Task: estimate the r2SCAN and r2SCAN+rVV10 result for OSe3Te (space group No. 1) (remark: signs depend on the cell's orientation).
Answer: electronic contribution to the electro-optic coefficient r11 7.53 pm/V, electronic contribution to the electro-optic coefficient r32 1.79 pm/V, electronic contribution to the electro-optic coefficient r42 -0.48 pm/V, electronic contribution to the electro-optic coefficient r22 0.06 pm/V, electronic contribution to the electro-optic coefficient r43 2.14 pm/V and electronic contribution to the electro-optic coefficient r62 0.14 pm/V

Q: What does DFT (r2SCAN) give for YCuSeS (space group P3m1) (remark: signs depend on the cell's orientation)?
A: The electronic contribution to the electro-optic coefficient r33 is 3.50 pm/V, the electronic contribution to the electro-optic coefficient r22 is 0.19 pm/V, the electronic contribution to the electro-optic coefficient r51 is -1.03 pm/V and the electronic contribution to the electro-optic coefficient r13 is -0.99 pm/V.

Task: estimate the DFT (r2SCAN) result for AgN2NaO4 (space group No. 43) (remark: signs depend on the cell's orientation).
Answer: electronic contribution to the electro-optic coefficient r23 2.90 pm/V, electronic contribution to the electro-optic coefficient r13 1.93 pm/V, electronic contribution to the electro-optic coefficient r42 3.39 pm/V, electronic contribution to the electro-optic coefficient r33 -0.79 pm/V and electronic contribution to the electro-optic coefficient r51 1.52 pm/V